DFT results

| Crystal | Symmetry | Case | Method | Remark | Result |
|---|---|---|---|---|---|
| hexagonal CdS(101̄0)/ThOS(001) heterojunction | - | - | r2SCAN+rVV10 with HSE06 band edges | - | valence-band edge of CdS above that of ThOS 0.251 eV; conduction-band edge of CdS above that of ThOS 0.595 eV |
| La₃SnN | #194 | - | DFT (r2SCAN) | - | largest atomic magnetic moment 0.13 μ_B; saturation magnetization 0.12 T; absolute value of the spin polarization at E_F 29 % |
| CuAuAl₂Te₄ | #82 | positive charge carriers (holes) | r2SCAN with spin–orbit coupling | - | S (900 K, doping 1e+18 cm⁻³) 642 μV K⁻¹; S (900 K, doping 1e+19 cm⁻³) 447 μV K⁻¹; S (900 K, doping 1e+20 cm⁻³) 259 μV K⁻¹; S (900 K, doping 1e+21 cm⁻³) 117 μV K⁻¹ |
| Mg₁₂AuIn₃ | #123 | - | DFT (r2SCAN) | - | avg. Bader vol. (Mg) 10.3 Å^3; avg. Bader vol. (Au) 54.2 Å^3; avg. Bader vol. (In) 54.6 Å^3 |
| chalcopyrite CuInSe2 | I-42d | interstitial Na | the study of a defect (r2SCAN, against HSE06's band edges) | - | ΔE_f of the defect at midgap under optimal growth conditions for its formation 1.31 eV; energy to form the interstitial from its elemental reservoir at a mid-gap Fermi level -0.50 eV |
| TiNiSn(110)/BaBiO₃(101̄) | - | - | r2SCAN+rVV10 | - | W_sep 3.54 J m⁻²; shortest nearest-neighbor distance across the interface 1.73 Å; interface dipole barrier -0.19 eV |
| CuAu | Pmma | - | DFT (r2SCAN) | - | average interband ε₂ between 800 and 2500 nm 18 |
| Ca3SnH2 | Cmcm | at 300 K | DFT (r2SCAN) | - | κ_L 2.4 W m⁻¹ K⁻¹; isotopically pure lattice thermal conductivity 2.5 W m⁻¹ K⁻¹; κ_L at 100 nm grain size 1.8 W m⁻¹ K⁻¹; lattice thermal diffusivity α_L 1.8 mm²/s; isochoric heat capacity per unit volume 1.33 MJ/(m³ K); anharmonic phonon line width in % of frequency (heat-capacity-weighted average) 2.2 |
| YSnF7 | P21/c | Y on Sn's site, in the growth that favours it most | r2SCAN with HSE06 band edges | further charges may be stable | defect formation energy of the -1 charge state for E_F at the valence band edge 4.36 eV |
| Al₄GeSiO₁₀ | #38 | neutral O vacancy (V_O) (site 1 of 6), periodic cell with 48 atoms | DFT (PBEsol) | - | calculated widest band gap in the vicinity of the Fermi level 2.716 eV; calculated occupied-unoccupied gap 2.716 eV |
| Ta₉Te₈ | #1 | - | DFT (r2SCAN) | - | calculated band gap 0.00 eV |
| CoPd₃Te₈ | #12 | - | r2SCAN+rVV10 | - | Co-3d N(E_F) per eV per Co atom 0.43; Pd-4d N(E_F) per eV per Pd atom 0.23; Te-5s N(E_F) per eV per Te atom 0.025; Te-5p N(E_F) per eV per Te atom 0.34 |
| cyclododecasulfur (sulphur) | - | (001) slab | r2SCAN+rVV10 | - | surface formation energy 0.14 J m⁻² |
| CoIn₆Bi₂ | #189 | (101̄0) slab, 13.8 Å thick film | DFT (PBEsol) | - | WF 4.21 eV |
| IrAg₂Ga₈ | #12 | - | DFT (r2SCAN) | - | avg. Bader vol. (Ir) 22.6 Å^3; avg. Bader vol. (Ag) 19.8 Å^3; avg. Bader vol. (Ga) 16.6 Å^3 |
| strontium zincate | #166 | - | hybrid DFT (HSE06) | - | formation enthalpy -2.06 eV per atom |